{"compound": "Ba2AuAg3Pb4", "space_group": "P-4m2", "method": "r2SCAN", "volume of the unit cell (10 atoms) [Å³]": 287.4}
{"compound": "Ge2C", "space_group": "I41/amd", "method": "r2SCAN", "volume of the unit cell [Å³]": 182.9, "number of atoms in the cell": 12, "volume per atom [Å³]": 15.24}
{"compound": "Zr3Cu2", "space_group": "I4/mmm", "method": "HSE12s+SOC", "volume of the unit cell (10 atoms) [Å³]": 187.7}
{"compound": "Ag3SBr", "space_group": "Fmm2", "method": "PBEsol", "volume of the unit cell (40 atoms) [Å³]": 846.0, "volume per atom [Å³]": 21.15}
{"compound": "SnGe5Se3TeS2", "space_group": "Cm", "method": "PBEsol", "volume of the unit cell [Å³]": 539.2, "number of formula units Z": 2, "volume per atom [Å³]": 22.47}
{"compound": "CoNiSi2", "space_group": "Pmn21", "method": "PET-OMat-S (machine-learned potential)", "volume of the unit cell [Å³]": 95.44, "number of formula units Z": 2}
{"compound": "NbF", "space_group": "P1", "method": "r2SCAN", "volume of the unit cell [Å³]": 1241, "number of formula units Z": 33}
{"compound": "C8H16N6S2", "space_group": "C2/c", "method": "r2SCAN+rVV10", "volume of the unit cell (Z = 4) [Å³]": 1167}